DFT results

Crystal, Symmetry, System, Theory, Surface electron affinity [eV]
Ba4In2Te2S5, "P4/mbm, no. 127", "(100) surface plane, Te termination above BaS2, from the bulk band edges", r2SCAN+rVV10, 2.70